Q: What does HSE give for monoclinic MgAgBaCl6 (space group #5)?
A: The maximum magnitude of the atomic-sphere moment μ(Ag) is 0.43 μ_B and the maximum magnitude of the atomic-sphere moment μ(Cl) is 0.12 μ_B.

Task: estimate the r²SCAN result for Sc3MgGa2 (space group P4/mmm).
Answer: C_abs/V of a small sphere in water (400–700 nm) 17 μm²/μm³ and C_abs/V of a small sphere in water (700–1350 nm) 3.4 μm²/μm³

Q: What does r²SCAN give for orthorhombic PtMg6 (space group #63)?
A: The reflectivity at 450 nm is 77 %, the reflectivity at 550 nm is 80 %, the reflectivity at 633 nm is 80 % and the reflectivity at 650 nm is 80 %.

Task: estimate the r2SCAN+rVV10 result for Na2YInBr6 (space group R3).
Answer: electric field gradient V_zz at Y -0.197 ×10²¹ V/m², η_Q(Y) 0.00, electric field gradient V_zz at In 2.15 ×10²¹ V/m², η_Q(In) 0.00, magnitude of the In quadrupole coupling constant 40.1 MHz and highest In NQR frequency 6.69 MHz

Q: What does r²SCAN give for monoclinic CrRbO3Cl (space group #14)?
A: The ion-clamped dielectric constant is 2.68, the ionic dielectric constant ε_ion is 2.53, the refr. index is 1.64, the optical birefringence is 0.036, the electronic zero-frequency reflectivity R(0) is 0.058 and the electronic polarizability volume is 10.5 Å³ per formula unit.

Q: What does r2SCAN+U give for orthorhombic MnSiO3 (space group #60)?
A: The rms vibrational amplitude of O in the a direction at 298 K is 0.089 angstrom, the RMS atomic displacement (O, b axis, 298 K) is 0.113 angstrom and the u_rms of O along c at 298 K is 0.093 angstrom.

Task: estimate the r2SCAN+rVV10 result for C14H8Mn2MoN12 (space group P-1).
Answer: elastic modulus c11 45.3 GPa, elastic modulus c12 15.5 GPa, elastic modulus c13 14.3 GPa, elastic modulus c22 34.6 GPa, elastic modulus c23 2.2 GPa and elastic modulus c33 53.5 GPa

Task: estimate the WC result for the (10-10) surface of BaNiGa2 (space group R-3m) (7.2 Å film) (remark: doubtful: it includes the strain energy of another functional's geometry).
Answer: E_surf 1.15 J/m²

Q: What does r2SCAN+rVV10 with HSE06 band edges give for tetragonal Si3Ge(210) [diamond structure (310)]/trigonal CaMg2As2(10-11)?
A: The valence band offset ΔE_v (positive if lower in CaMg2As2) is 0.53 eV and the conduction band offset ΔE_c (positive if lower in CaMg2As2) is -0.49 eV.

Task: estimate the r2SCAN+rVV10 result for triclinic K4GeSiSe6 (space group #1).
Answer: electric field gradient V_zz at Ge -7.80 ×10²¹ V/m², η_Q(Ge) 0.79, magnitude of the Ge quadrupole coupling constant 36.9 MHz, highest Ge NQR frequency 5.83 MHz, electric field gradient V_zz at Si -2.95 ×10²¹ V/m² and η_Q(Si) 0.91

Q: What does PET-OMat-S (machine-learned potential) give for rhombohedral Ta3C2 (space group #167) (remark: without LO-TO splitting)?
A: The maximum zone-center phonon frequency (no LO-TO splitting) is 707 cm-1.

Q: What does GGA-PBEsol give for Ga4Al3InAs6Sb2 (space group Cm)?
A: The atomic volume is 24.9 Å3/atom.